MACE-MPA-0+D3(BJ) (machine-learned potential) predicts that K2OsO2Br2Cl2 (Fmmm, #69) has a volume of the conventional unit cell of 963.0 Å³, a number of formula units Z of 4 and a volume per atom of 26.75 Å³.

DFT (r2SCAN) predicts that Fe3Co3Si2 (Pn-3m, #224) has a unit cell volume (16 atoms) of 173.6 Å³.

PET-OMAD-S (machine-learned potential) predicts that TaMoW2 (Fm-3m, #225) has a cell volume V (Z = 4) of 256.0 Å³.

r2SCAN+SOC predicts that LaGa6Si (P4/mmm) has a unit cell volume (8 atoms) of 157.7 Å³.

r2SCAN+rVV10 gives Sc3MgPtP5 (R3m, #160) a unit cell volume (hexagonal axes, Z = 9) of 1651 Å³.

PET-MAD-S 1.6 (machine-learned potential) predicts that PdPt3Ge2Si2 (Pm, #6) has a cell volume (Z = 1) of 125.8 Å³.

DFT (LDA) predicts that CsMgCuSe2 (Cmme) has a unit-cell volume (20 atoms) of 528.1 Å³.

mBEEF predicts that CdIn2HfO6 (P-6m2, #187) has a unit cell volume of 141.4 Å³ and a number of formula units Z of 1.

DFT (PBE) predicts that Ti2V2AlN3 (P63mc) has a conventional cell volume of 174.1 Å³, a number of atoms in the cell of 16 and a volume per atom of 10.88 Å³.

DFT (r2SCAN) predicts that orthorhombic perovskite ScAlO3 has a conventional cell volume of 185.6 Å³ and a number of formula units Z of 4.

DFT (PBEsol) gives HfZrAl6 (Cmcm, #63) (remark: doubtful: it relaxed to a cell whose proportions differ from the given one's by over 8%) a volume of the conventional unit cell of 542.5 Å³ and a number of atoms in the cell of 32.

PET-MAD-S 1.6 (machine-learned potential) gives C5Ge2Si5 (Pmm2, #25) a unit cell volume of 146.7 Å³ and a number of formula units Z of 1.

r2SCAN+rVV10 predicts that LaMn2Ga2 (I4/mmm, #139) (remark: not the ground state) has a unit cell volume of 203.2 Å³, a number of atoms in the cell of 10 and a volume per atom of 20.32 Å³.

DFT (PBE) predicts that Ga3PSb2 (F222, #22) has a volume of the conventional unit cell of 641.8 Å³ and a number of formula units Z of 4.

DFT (LDA) predicts that Ga3AlBN5 (R3m, #160) has a unit cell volume (hexagonal axes) of 298.7 Å³ and a number of formula units Z of 3.

DFT (PBEsol) predicts that InSb3Al4N8 (R3m, #160) has a unit cell volume (hexagonal axes) of 668.4 Å³ and a number of formula units Z of 3.

DFT (r2SCAN) gives LiC5H3O4N2·H2O (P1, #1) a conventional cell volume (18 atoms) of 173.7 Å³.

DFT (PBEsol) predicts that BeZn5S5Se (P3m1) has a cell volume of 227.2 Å³ and a number of formula units Z of 1.

HISS gives TiMg (P4/nmm, #129) a unit-cell volume of 77.37 Å³ and a number of atoms in the cell of 4.

DFT (PBEsol) predicts that NaKCl2 (Cmcm, #63) has a cell volume V (16 atoms) of 447.2 Å³.

PET-OMat-S (machine-learned potential) predicts that Au6CuAl2 (Fmmm, #69) has a unit-cell volume (Z = 4) of 595.4 Å³.

PET-OMat-S (machine-learned potential) gives 2H-AgCoO2 a volume of the conventional unit cell of 89.27 Å³, a number of atoms in the cell of 8 and a volume per atom of 11.16 Å³.

PBE+D3(BJ) gives Li4SnSiP4 (Amm2) a volume of the unit cell of 347.9 Å³ and a number of atoms in the cell of 20.

DFT (r2SCAN) predicts that Hf3SnO8 (Amm2) has a unit cell volume of 266.4 Å³ and a number of formula units Z of 2.

BLYP gives Ga5P4Sb (Imm2, #44) a unit cell volume of 474.3 Å³ and a number of formula units Z of 2.

SevenNet-0 (machine-learned potential) predicts that monoclinic YNbO4 has a unit cell volume of 306.9 Å³ and a number of formula units Z of 4.

r2SCAN+rVV10 predicts that Zr3NbO (Pm-3m, #221) has a unit cell volume (5 atoms) of 89.65 Å³ and a volume per atom of 17.93 Å³.

DFT (PBEsol) predicts that Zr4Zn2O (C2/m) has a unit-cell volume of 238.8 Å³ and a number of formula units Z of 2.

DFT (r2SCAN) predicts that UO2(SO3) (P21/m, #11) has a cell volume V (Z = 2) of 224.8 Å³.

DFT (r2SCAN) gives CsAlCl3 (R-3m, #166) a unit cell volume (hexagonal axes, Z = 6) of 1091 Å³.

PET-OMat-S (machine-learned potential) predicts that YScSb4 (Amm2, #38) has a unit-cell volume (Z = 2) of 312.5 Å³ and a volume per atom of 26.04 Å³.

DFT (PBEsol) gives NiSiGe (F-43m) a conventional cell volume of 169.8 Å³, a number of atoms in the cell of 12 and a volume per atom of 14.15 Å³.